First-principles data

Q: What does r²SCAN give for NiPt$_2$ (#71)?
A: The absorption of a small sphere in water (400 to 700 nm) is 14 μm²/μm³ and the absorption of a small sphere in water (700 to 1350 nm) is 3.0 μm²/μm³.

Task: estimate the r²SCAN result for the (100) surface of Mn11Pd21 (P4/mmm) (ending in Mn4Pd4 over MnPd7).
Answer: work function 4.48 eV

Q: What does r²SCAN give for Sc$_2$PtAg (#123)?
A: The electrons per atom (filled shells, Sc 3d) is 1.8, the band centre from the Fermi level (filled shells, Sc 3d) is -2.43 eV, the electrons per atom (filled shells, Pt 5d) is 9.0, the band centre from the Fermi level (filled shells, Pt 5d) is -3.88 eV, the electrons per atom (filled shells, Ag 4d) is 9.7 and the band centre from the Fermi level (filled shells, Ag 4d) is -5.30 eV.

Q: What does r2SCAN+rVV10 shifted to the HSE06 gap give for Cs$_2$BaNp$_2$S$_7$ (#139)?
A: The calculated onset above band gap is 0.00 eV, the onset of direct absorption at 10 per μm is 1.42 eV, the direct absorption at 589 nm is 14 per μm and the efficiency of an ideal solar cell 0.5 μm thick by direct absorption is 32.8 %.

Q: What does r²SCAN give for the AlSi$_2$C$_2$N (010) surface (#31) (same facet, different termination)?
A: The surface energy is 2.59 J/m².

Q: What does r2SCAN+rVV10 give for SrHf$_4$Se$_8$ (#166)?
A: The width of hyperbolic range is 0.84 eV and the mean interband ε2 from 800 to 2500 nm is 0.56.

Q: What does r2SCAN+rVV10 give for a film of cubic PbSe(110) on pyrochlore Ca$_2$Ta$_2$O$_7$(110)?
A: The work of separation is 0.512 J/m², the shortest distance across is 2.26 Å and the interface dipole is 1.32 eV.

Q: What does r2SCAN with spin–orbit coupling give for electrons in monoclinic Ga2S3 (Cc)?
A: The highest power factor over relaxation time (300 K) is 13 ×10¹⁰ W/(m K² s), the highest power factor over relaxation time (600 K) is 27 ×10¹⁰ W/(m K² s) and the highest power factor over relaxation time (900 K) is 41 ×10¹⁰ W/(m K² s).

Q: What does r²SCAN give for WO$_3$ (#113) (remark: doubtful)?
A: The hole mass (harmonic mean over directions) is 1.656 m_e.

Q: What does r2SCAN with HSE06 band edges give for Si on the B site in Tb$_3$WO$_6$(BO$_3$) (#173) (under the most favorable growth conditions for the defect)?
A: The formation energy with Fermi level in mid gap is 1.72 eV.

Q: What does SCAN+rVV10 give for LuZrPSe (#160)?
A: The formation energy is -1.64 eV per atom.

Q: What does r2SCAN+rVV10 give for a film of orthorhombic Ti$_9$Se$_2$(010) on cubic SrN$_2$O$_6$(100)?
A: The shortest distance across is 1.74 Å and the interface dipole is -0.62 eV.

Q: What does r²SCAN give for Sn$_2$IF$_3$ (#20)?
A: The electron effective mass is 0.49 electron masses.

Q: What does HSE06 with spin–orbit coupling give for hole carriers in Ba$_2$VO$_2$F$_5$ (#2) (remark: The holes are so heavy that they may hop rather than move in bands, which the calculation assumes)?
A: The highest power factor over relaxation time (300 K) is 1.9 ×10¹⁰ W/(m K² s), the highest power factor over relaxation time (600 K) is 1.5 ×10¹⁰ W/(m K² s) and the highest power factor over relaxation time (900 K) is 1.4 ×10¹⁰ W/(m K² s).

Task: estimate the r²SCAN result for Ti$_4$Ga$_2$CO (#164).
Answer: field gradient Vzz (O) -0.88 ×10²¹ V/m², field gradient's asymmetry (O) 0.00, quadrupole coupling size (O) 0.546 MHz and highest NQR line (O) 0.164 MHz

Q: What does r2SCAN with spin–orbit coupling give for Rb$_2$NaAlH$_6$ (#225)?
A: The valence spin splitting is 0.00 meV, the valence spin splitting coefficient α is 0.00 eV Å, the conduction spin splitting is 0.00 meV and the conduction spin splitting coefficient α is 0.00 eV Å.

Q: What does r²SCAN give for ScZr$_2$Zn$_6$ (#191)?
A: The shear modulus is 69.7 GPa, the Young's modulus is 171 GPa, the Poisson ratio is 0.23, the density is 6.71 g/cm³, the hydrostatic bulk modulus is 104 GPa and the universal anisotropy index is 0.24.

Task: estimate the PBEsol result for AgIn$_3$Sb$_2$Te$_2$ (#115) ((001) biaxial strain, ε = +2%) (remark: without LO-TO splitting).
Answer: highest zone-center phonon 172 cm⁻¹

Q: What does r2SCAN+rVV10 give for Ba$_2$InAlTe$_5$ (#36)?
A: The energy above hull is 40 meV/atom, the cohesive energy is 3.81 eV/atom, the density is 5.53 g/cm³ and the formation energy with spin-orbit coupling is -1.209 eV/atom.

Q: What does r2SCAN with HSE06 band edges give for O on the P site in chalcopyrite ZnSiP$_2$?
A: The transition level above valence band (+1/-1) is 1.59 eV and the transition level below conduction band (+1/-1) is 0.40 eV.

Q: What does r²SCAN give for ScRh$_4$B$_4$ (#137)?
A: The permittivity at 633 nm (ε1) is 4.1 and the permittivity at 633 nm (ε2) is 21.

Q: What does r²SCAN give for Ag3VSe4 (P-43m) (remark: doubtful)?
A: The electron effective mass is 3.71 electron masses.

Q: What does r²SCAN give for Y$_2$Co$_2$Ag (#65)?
A: The mean Bader charge (Y) is 1.61 e, the mean Bader charge (Co) is -1.00 e and the mean Bader charge (Ag) is -1.22 e.

Task: estimate the LDA result for C9H6CrO3 (P21/m) (at 3 GPa).
Answer: calculated band gap 3.10 eV